Simulation summary

With r²SCAN, we obtain for Ni$_{2}$Pd$_{6}$Au [C2/m, No. 12] a N(E$_{F}$) with SOC of 0.72 per eV per atom.

With r²SCAN, we obtain for ZnGaPS [R3m, No. 160] a static k value of 10.1.

With PBEsol, we obtain for In$_{5}$GaP$_{4}$Sb$_{2}$ [C222, No. 21] (under uniaxial strain of +1% in the [010] direction) a wavenumber of the lowest-lying optical phonon at the Brillouin zone centre (negative if imaginary) of 42.66 cm⁻¹.

With r²SCAN, we obtain for ZrFeRhGa [F$\bar{4}$3m, No. 216] (at 12 gigapascals) a wavenumber of the lowest-lying optical phonon at the Brillouin zone centre (negative if imaginary) of 213.2 cm⁻¹.